First-principles data

Task: estimate the r2SCAN+U+rVV10 result for MnOAt2 [C2/m].
Answer: calculated band-gap energy 0.00 eV

Task: estimate the r2SCAN meta-GGA result for SrIrO4 [Pbcm].
Answer: average phonon frequency of the Sr atoms 133 cm⁻¹, average phonon frequency of the Ir atoms 192 cm⁻¹ and average phonon frequency of the O atoms 430 cm⁻¹

Q: What does PET-OMat-S+D3(BJ) (machine-learned potential) give for tetragonal LaNbO8Si2 [I-4]?
A: The minimum optical phonon frequency ω_min at the Γ point (imaginary modes negative) is 103.1 cm⁻¹, the κ_l,avg (300 K) is 3.349 W/mK, the κ_lat ⊥ c at 300 K is 4.060 W/mK, the κ_L,c(300 K) is 1.926 W/mK and the average lattice thermal conductivity of the isotopically pure crystal at 300 K is 3.351 W/mK.

Q: What does r2SCAN meta-GGA give for orthorhombic AgS4SbSc [Imma]?
A: The PDOS(E_F) of silver 4d orbitals per eV per atom of Ag is 0.087, the PDOS(E_F) of scandium 3d orbitals per eV per atom of Sc is 0.31, the PDOS(E_F) of antimony 5s orbitals per eV per atom of Sb is 0.44, the PDOS(E_F) of antimony 5p orbitals per eV per atom of Sb is 0.028 and the PDOS(E_F) of sulfur 3p orbitals per eV per atom of S is 0.30.

Task: estimate the r2SCAN+U+rVV10 result for cubic Cl6Fr2Mo [Fm-3m].
Answer: occupation n_4d per Mo atom 4.4, occupation n_3p per Cl atom 5.5 and normalized first moment of the occupied Cl 3p projected density of states about the VBM -1.94 eV

Task: estimate the r2SCAN meta-GGA result for rhombohedral Al5In2P3Sb4 [R3m].
Answer: minimum optical phonon frequency ω_min at the Γ point (imaginary modes negative) 26.83 cm⁻¹

Task: estimate the r2SCAN with spin–orbit coupling result for free carriers (electrons) in tetragonal Ag2MgSiTe4 [I-42m] (remark: The undoped crystal's own electrons and holes change the coefficient by 10 μV/K or more up to 10¹⁸ per cm³ at 900 K, and the second set's often at heavier doping and lower temperature too. Those values hang on the gap, and on giving electrons and holes the same relaxation time. r2SCAN usually makes a gap too narrow. HSE06 gives these bands a gap of 1.22 eV).
Answer: S (300 K, doping 1e+18 cm⁻³) -288 μV/K, S (300 K, doping 1e+19 cm⁻³) -155 μV/K, S (300 K, doping 1e+20 cm⁻³) -91 μV/K and S (300 K, doping 1e+21 cm⁻³) -38 μV/K

Q: What does r2SCAN+rVV10 give for monoclinic Cl3GaPb [C2/m]?
A: The hole effective mass at 25° from the normal to the ab plane is 1.6 mₑ, the hole mass m_h at 5 degrees from [10−1] is 4.4 mₑ and the hole eff. mass (b direction) is 6.2 mₑ.